ZrVTe4 (P-3m1) (1 + 1 superlattice) was studied in PBEsol+DMFT, where its electronic heat capacity coefficient γ equals 32.256 mJ/(mol K²). Co2AgSbTe4 (No. 121) was studied in PBEsol+DMFT, where its electronic heat capacity coefficient γ equals 38.912 mJ/(mol K²). Within r²SCAN, AuAgPd2Mg4 (No. 166) is found to have an energy above hull of 12 meV/atom, a cohesive energy of 3.23 eV/atom, a states at Fermi level of 0.33 per eV per atom, an unenhanced Sommerfeld coefficient of 6.24 mJ/(mol K²), a density of 7.65 g/cm³ and a formation energy with spin-orbit coupling of -0.565 eV/atom. Within PBEsol+DMFT, a (1 0 0) slab of ThCr2Si2-type Fe2TbGe2 (t_film = 5.9 Å) is found to have an electronic heat capacity coefficient γ of 58.35 mJ/(mol K²). Pt4RhNi3 (No. 139) was studied in PBEsol+DMFT, where its electronic heat capacity coefficient γ equals 63.112 mJ/(mol K²). BiGaNi2Zr2 (No. 122) was studied in r²SCAN, where its vibrational entropy (50 K) equals 15.0 J/(mol K), its vibrational entropy (100 K) equals 59.4 J/(mol K), its vibrational entropy (200 K) equals 139.2 J/(mol K), its vibrational entropy (298 K) equals 193.8 J/(mol K), its vibrational entropy (600 K) equals 294.6 J/(mol K) and its vibrational entropy (1000 K) equals 370.8 J/(mol K). Within a learned potential, harmonic, at constant volume, without any electrons' part, on a structure that the potential relaxed and DFT didn't, NbSbO4 (Pc) is found to have a harmonic heat capacity at 298 K by a learned potential of 115.8 J/(mol K). Within r²SCAN, Au4Ca7Sr3 (No. 12) is found to have an energy above hull of 65 meV/atom, a cohesive energy of 2.89 eV/atom, a states at Fermi level of 0.80 per eV per atom, an unenhanced Sommerfeld coefficient of 26.3 mJ/(mol K²), a density of 4.79 g/cm³ and a formation energy with spin-orbit coupling of -0.503 eV/atom. Within r2SCAN, harmonic, TiHfCa2O6 (No. 14) is found to have a ratio of the lowest phonon gap's upper edge to its lower (1 if there is no gap) by r2SCAN of 1.33, a zero-point energy by r2SCAN of 62.3 meV per atom and a vibrational entropy at 298 K by r2SCAN of 198 J/(mol K). Sc2CoRu (P4/mmm) was studied in r²SCAN, where its energy above hull equals 14 meV/atom, its cohesive energy equals 5.21 eV/atom, its states at Fermi level equals 0.51 per eV per atom, its unenhanced Sommerfeld coefficient equals 4.84 mJ/(mol K²) and its density equals 6.49 g/cm³. Within r²SCAN, RhLa5Ge2 (No. 55) is found to have an energy above hull of 13 meV/atom, a cohesive energy of 4.92 eV/atom, a states at Fermi level of 0.68 per eV per atom, an unenhanced Sommerfeld coefficient of 12.88 mJ/(mol K²) and a density of 6.69 g/cm³. C15 TaCo2 (Fd-3m) was studied in PBEsol+DMFT, where its electronic heat capacity coefficient γ equals 19.494 mJ/(mol K²). amorphous Zr78P22 was studied in r²SCAN (remark: a learned potential made the glass), where its vibrational entropy at 300 K equals 4.02 k_B per atom and its zero-point energy equals 32.4 meV/atom. ZrNb3Zn8 (P3m1) was studied in r²SCAN, where its energy above hull equals 24 meV/atom, its cohesive energy equals 3.31 eV/atom, its states at Fermi level equals 0.47 per eV per atom, its unenhanced Sommerfeld coefficient equals 13.4 mJ/(mol K²) and its density equals 8.13 g/cm³. In2Te2Se (No. 9) was studied in r2SCAN+rVV10, where its isochoric heat capacity (50 K) equals 63.0 J/(mol K), its isochoric heat capacity (100 K) equals 97.5 J/(mol K), its isochoric heat capacity (200 K) equals 116.5 J/(mol K), its isochoric heat capacity (298 K) equals 121.0 J/(mol K), its isochoric heat capacity (600 K) equals 123.5 J/(mol K) and its isochoric heat capacity (1000 K) equals 124.5 J/(mol K). Cu2RhCl6 (P-1) was studied in r2SCAN+rVV10, where its energy above hull equals 45 meV/atom, its cohesive energy equals 3.23 eV/atom, its states at Fermi level equals 0.67 per eV per atom, its unenhanced Sommerfeld coefficient equals 14.31 mJ/(mol K²) and its density equals 3.95 g/cm³.